Simulation summary

Within DFT (r2SCAN), Sc3Os3Ge2B (Pnma) is found to have a net spin moment of 0.00 μ_B/atom.
Cr2MoMnO8 (Cm, monoclinic) was studied in hybrid DFT (HSE06), where its net spin moment equals 0.75 μ_B/atom.
MnPtSe3S (Pm) (spins 120° spiral) was studied in optB86b-vdW, where its net spin moment equals 0.00 μ_B/atom.
Within r2SCAN+rVV10, IrNb3Mo2Te8 (P1) is found to have a net spin moment of 0.00 μ_B/atom.
Within r2SCAN+rVV10, RbAgPuSeS2 (P21/m, monoclinic) is found to have a net spin moment of 0.67 μ_B/atom.
chalcopyrite MgSiAs2 (I-42d, tetragonal) was studied in DFT (r2SCAN), where its net spin moment equals 0.00 μ_B/atom.
Within r2SCAN+U, Cu9O2(SeO3)4Cl6 (P1, triclinic) is found to have a net spin moment of 0.00 μ_B/atom.
Within DFT (LDA), a (110)-oriented surface of Co2GaGe (Fm-3m, cubic) (8.1 Å thick) is found to have a net spin moment of 0.00 μ_B/atom.
Within DFT (r2SCAN), U2Pu3NbN6 (C2/m, monoclinic) is found to have a net spin moment of 1.08 μ_B/atom.
MgMnHfS4 (Imma, orthorhombic) was studied in DFT (r2SCAN), where its net spin moment equals 0.00 μ_B/atom.
CaYNiS3 (Cmcm) was studied in DFT (r2SCAN), where its net spin moment equals 0.17 μ_B/atom.
Within DFT (r2SCAN), Ag8As (I4/mmm, tetragonal) is found to have a net spin moment of 0.00 μ_B/atom.
K3NpO2F5 (I41/a, tetragonal) was studied in DFT (r2SCAN), where its net spin moment equals 0.09 μ_B/atom.
Cu2S (P43212) was studied in B3LYP, where its net spin moment equals 0.00 μ_B/atom.
CoRhBi3 (Cmmm) was studied in DFT (LDA), where its net spin moment equals 0.00 μ_B/atom.
Within r2SCAN+D4, Bi3O2S2I (I4mm, tetragonal) is found to have a net spin moment of 0.00 μ_B/atom.